Simulation summary

Compound, Space group, Theory, Bulk modulus [GPa]
rhombohedral AgBiP2Se6, R-3, r2SCAN+rVV10, 27
monoclinic Y6C3Te2, C2/m, r2SCAN meta-GGA, 77
orthorhombic Zr3Ir5, Cmmm, r2SCAN meta-GGA, 236
monoclinic MgZnSi2O6, C2/c, r2SCAN meta-GGA, 100